Computed values

Crystal	Space group	Case	Functional	Remark	Result
orthorhombic Pt3Ta2S8	Pbam, No. 55	(110) surface plane, Pt-terminated, with S, S and Ta beneath, from the bulk band edges	r2SCAN meta-GGA	-	surface electron affinity (EA) 4.71 eV
orthorhombic Bi2MgBa2	Ibam, No. 72	-	r²SCAN+rVV10 shifted to the HSE06 gap	-	computed offset of the absorption onset above the band gap 0.12 eV; direct optical absorption onset E_onset at 10 μm⁻¹ 1.83 eV; direct optical absorption coefficient α at λ = 589 nm 19 per μm; theoretical maximum power conversion efficiency of a 0.5 μm thick solar cell from direct absorption 28.8 %
SrCa3CdO5	R3m	-	HSE06 hybrid DFT	-	computed electronic band gap 4.09 eV
tetragonal GaAs (gallium arsenide)	P4_2/mnm, No. 136	p-type conduction	HSE06+SOC	-	thermopower S with 1e+18 carriers/cm³ at 900 K 604 μV K⁻¹; thermopower S with 1e+19 carriers/cm³ at 900 K 408 μV K⁻¹; thermopower S with 1e+20 carriers/cm³ at 900 K 225 μV K⁻¹; thermopower S with 1e+21 carriers/cm³ at 900 K 98 μV K⁻¹
Tl3Cu2SnBr9	P-3m1	-	r²SCAN+rVV10	-	volume 28.4 Å3/atom
orthorhombic Bi3Sc4Te	Cmmm, No. 65	-	r2SCAN meta-GGA	-	critical temperature Tc (Coulomb pseudopotential μ* = 0.10) 0.00 K; critical temperature Tc (Coulomb pseudopotential μ* = 0.16) 0.00 K
MgPd5	Cmmm	(131) surface, ending in MgPd5 over MgPd5	r2SCAN meta-GGA	-	mean of the two principal surface stresses (tension positive) 1.9 N/m
Fd-3m C(110) on P21/c SrBiO3(010), fit 2	-	-	r²SCAN+rVV10	-	minimum atom–atom distance between film and substrate 1.30 Å
orthorhombic GaIn3P3As	Amm2, No. 38	-	r2SCAN meta-GGA	-	volume 25.0 Å3/atom
rhombohedral Bi2Ca3Te6	R-3m, No. 166	-	r²SCAN+rVV10	-	Bi 6s PDOS per atom integrated over occupied states 2.0; occupied Bi 6s band center relative to the valence band maximum -10.79 eV; Bi 6p PDOS per atom integrated over occupied states 2.5; Te 5s PDOS per atom integrated over occupied states 1.9; occupied Te 5s band center relative to the valence band maximum -10.61 eV; Te 5p PDOS per atom integrated over occupied states 4.9
Ga2GeO4F2	Pnma	at 300 K	r2SCAN meta-GGA	-	lattice thermal conductivity κL of an individual 100 nm crystallite along the a axis 6.1 W/m·K; κL ∥ b (within one 100 nm grain) 6.2 W/m·K; single-grain lattice thermal conductivity κl (c axis, 100 nm grain) 6.3 W/m·K
chalcopyrite-type CuPN2	-	-	HSEsol	-	computed electronic band gap 3.30 eV
HfPdIn	P63/mmc	-	HSE06 hybrid DFT	-	DOS within ~0.2 eV of EF 0.460 states/eV per atom
orthorhombic Ir6FeCr2	Fmmm, No. 69	-	r2SCAN meta-GGA	-	worst-axis ρ0λ 16.0 ×10⁻¹⁶ Ω m²
rhombohedral MgB9N	R-3m, No. 166	-	r2SCAN meta-GGA	-	hole polaron binding energy (Fröhlich model) 62 meV; large-polaron binding energy for electrons 35 meV
tetragonal ZrOTe	P4/nmm, No. 129	2D form, 1 layer	SevenNet-0+D3(BJ) (machine-learned potential)	-	cleavage energy Ecl 0.66 J/m^2
Al3Mo2Cu	P4/mmm	-	r2SCAN meta-GGA	-	volume 14.8 Å3/atom
monoclinic UAsSe4	P2/m, No. 10	-	HSE06 hybrid DFT	-	computed electronic band gap 1.48 eV
hexagonal IrRhMg4Si2	P-6m2, No. 187	-	r2SCAN meta-GGA	-	shortest Ir–Si bond length 2.41 Å; shortest Rh–Si bond length 2.41 Å; shortest Mg–Ir bond length 2.81 Å; shortest Mg–Si bond length 2.81 Å
CuV2O6	P-1	-	r2SCAN meta-GGA	-	ratio of bulk to shear moduli (K/G) 1.41; P-wave velocity VP 4.58 km/s; transverse sound velocity 2.76 km/s; average speed of sound 3.05 km/s; characteristic Debye temperature Θ 394 K; glass limit of κ_lat 1.1 W/m·K
Al2(CN2)3	R-3c	-	r2SCAN meta-GGA	-	formation energy from the elements -0.53 eV per atom
monoclinic C6H4O2NI	P2_1, No. 4	-	r²SCAN+rVV10	-	mh* (∥ b) 1.9 m_0; hole mass along the a-axis 6.2 m_0
amorphous Ge20S25Se25Te30	-	-	r²SCAN+rVV10	a learned potential made the glass	harmonic specific heat at 100 K 0.206 J g⁻¹ K⁻¹; harmonic specific heat at 150 K 0.246 J g⁻¹ K⁻¹; harmonic specific heat at 200 K 0.268 J g⁻¹ K⁻¹; harmonic specific heat at 250 K 0.281 J g⁻¹ K⁻¹; harmonic specific heat at 300 K 0.289 J g⁻¹ K⁻¹; harmonic specific heat at 400 K 0.297 J g⁻¹ K⁻¹
cubic Ga2Ti6C	Fm-3m, No. 225	-	optPBE-vdW	-	DOS within ~0.2 eV of EF 1.253 states/eV per atom; electron spin polarization in an energy window around EF -26.10 %; maximum local spin moment 0.230 μ_B
MAB phase AlMo2B2	Cmmm, No. 65	-	r2SCAN meta-GGA	-	Al quadrupolar coupling constant CQ (absolute value) 1.52 MHz; highest ν_NQR(Al) 0.434 MHz; electric field gradient Vzz at B -0.42 ×10²¹ V/m²; B-site field-gradient asymmetry parameter 0.91; B quadrupolar coupling constant CQ (absolute value) 0.417 MHz; highest ν_NQR(B) 0.236 MHz
orthorhombic GaPdHo	Pnma, No. 62	(001) surface plane, Ho-terminated, with Pd beneath	r2SCAN meta-GGA	-	surface energy per unit area 1.58 J/m^2
cubic FeMn	Pm-3m, No. 221	-	MEAM (force field)	-	volume 12.0 Å3/atom
cubic ScNiBi(110)/hexagonal BN(0001) heterojunction	-	-	r²SCAN+rVV10 with HSE06 band edges	-	barrier height for holes going from the film to the substrate 3.35 eV; barrier height for electrons going from the substrate to the film -1.96 eV
orthorhombic SnGaMgSc	Pmmm, No. 47	-	r2SCAN meta-GGA	-	volume 20.3 Å3/atom
tetragonal AgRh2Zr	P4/mmm, No. 123	-	r2SCAN meta-GGA	-	perceptual lightness L* 81; CIE a* -1; CIE b* -4; C* value in CIELAB color space 4
tetragonal TaCu6O8	I422, No. 97	-	r2SCAN meta-GGA	-	Cu-projected spin moment magnitude from a calculation with spin-orbit coupling 0.44 μ_B
orthorhombic La2SbSe5	Pbam, No. 55	-	r²SCAN+rVV10	-	optical reflectivity R at 450 nm 35 %; optical reflectivity R at 550 nm 40 %; optical reflectivity R at 633 nm 38 %; optical reflectivity R at 650 nm 37 %